First-principles data

Task: estimate the the study of doping limits (r2SCAN, against HSE06's band edges) result for Sr2HfTiO6 (P21/c).
Answer: p-type doping limit above the valence-band top 1.08 eV and n-type doping limit below the conduction-band bottom -0.56 eV

Q: What does the study of doping limits (r2SCAN, against HSE06's band edges) give for Sr₂Mo₃O₈ (No. 160)?
A: The p-type doping limit above the valence-band top is 0.41 eV and the n-type doping limit below the conduction-band bottom is 0.22 eV.